Simulation summary

YRhIn2 (Cmcm) by r2SCAN meta-GGA => interband imaginary permittivity ε″ at 0.5 eV 44, interband imaginary permittivity ε″ at 0.75 eV 40, interband imaginary permittivity ε″ at 1 eV 25, interband imaginary permittivity ε″ at 1.25 eV 22, interband imaginary permittivity ε″ at 1.5 eV 17, interband imaginary permittivity ε″ at 2 eV 15
ZrSb (Fm-3m) by r2SCAN+rVV10 => magnetization M 0.00 μB per atom
BeSnF4 (P21/m) by r2SCAN+rVV10 => electron effective mass perpendicular to the bc plane 0.84 m_0, effective mass of electrons along the crystallographic b axis 0.85 m_0, electron effective mass m_e* along the c direction 2.0 m_0
rock-salt LiH(100) on top of hexagonal Al5C3N(0001) by r2SCAN+rVV10 with HSE06 band edges => valence band offset of the film with respect to the substrate -1.16 eV, conduction band offset of the film with respect to the substrate 0.50 eV
TiTaW2 (F-43m) by PET-OMat-S (machine-learned potential) (remark: without LO-TO splitting) => highest phonon wavenumber at q = 0 (without LO–TO splitting) 247 cm-1
ThNCl (P4/nmm), at 600 kelvin by r2SCAN meta-GGA => 50% quantile of the κ_L-weighted phonon frequency distribution 89 cm-1, 90% quantile of the κ_L-weighted phonon frequency distribution 456 cm-1
CaCu4Ag8 (I4/mmm) by r2SCAN meta-GGA => R at λ = 450 nm 56 %, R at λ = 550 nm 73 %, R at λ = 633 nm 85 %, R at λ = 650 nm 86 %
Y8Si3Te3Se (R-3m) by HISS => density of electronic states g(E) within roughly 0.4 eV on either side of the Fermi level 0.299 states/eV per atom
CdHgS2 (I-42d), +0.5% biaxial strain in the (100) plane by r2SCAN meta-GGA => softest optical mode frequency at q = 0 (negative if unstable) 28.47 cm-1
hexagonal Ti2GaC(0001)/cubic NbC(100) by r2SCAN+rVV10 => work of separation W_sep 3.96 J/m², shortest interatomic distance across the interface 2.21 angstrom, Φ(film) − Φ(substrate) 1.09 eV
PdTe2 (P-3m1), at 300 K by r2SCAN+rVV10 => Λ_median of heat-carrying phonons 23 nm, median velocity of the phonons responsible for heat conduction 1.7 km s⁻¹, median heat-carrier lifetime 12 ps
MgTiWO6 (P-31c) by r2SCAN meta-GGA => Mg-site V_zz 0.108 ×10²¹ V/m², Mg-site field-gradient asymmetry parameter 0.00, magnitude of e²qQ/h at the Mg site 0.522 MHz, highest-frequency Mg NQR line 0.157 MHz, Ti-site V_zz 1.07 ×10²¹ V/m², Ti-site field-gradient asymmetry parameter 0.00
MgCN2 (P63/mmc), phosphorus atom occupying a nitrogen lattice site by r2SCAN with HSE06 band edges (remark: further charges may be stable) => ε(+/0) − E_v 1.11 eV, E_c − ε(+/0) 3.86 eV
AuInS (P21/c), holes by r2SCAN+SOC (remark: The undoped crystal's own electrons and holes change the coefficient by 10 μV/K or more up to 10¹⁸ per cm³ at 900 K, and the second set's often at heavier doping and lower temperature too. Those values hang on the gap, and on giving electrons and holes the same relaxation time. r2SCAN usually makes a gap too narrow. HSE06 gives these bands a gap of 1.37 eV) => Seebeck coefficient at room temperature and a carrier concentration of 1e+18 cm⁻³ 505 μV K⁻¹, Seebeck coefficient at room temperature and a carrier concentration of 1e+19 cm⁻³ 311 μV K⁻¹, Seebeck coefficient at room temperature and a carrier concentration of 1e+20 cm⁻³ 151 μV K⁻¹, Seebeck coefficient at room temperature and a carrier concentration of 1e+21 cm⁻³ 60 μV K⁻¹
cubic InN, (001) biaxial strain, ε = +0.8% by r2SCAN meta-GGA => softest optical mode frequency at q = 0 (negative if unstable) 448.3 cm-1
In2S3 (R-3c), at 300 K by r2SCAN meta-GGA => Λ_median of heat-carrying phonons 61 nm, median velocity of the phonons responsible for heat conduction 2.4 km s⁻¹, median heat-carrier lifetime 19 ps